{"compound": "Ca₄CdCuO₆ (calcium cadmium copper oxide)", "space_group": "C2/m", "method": "hybrid DFT (HSE06)", "remark": "doubtful: the cell and its end members may not have kept one structure", "excess enthalpy over a mechanical mixture of Immm Ca₂CuO₃ and Immm Ca₂CdO₃ [meV atom⁻¹]": -38.00}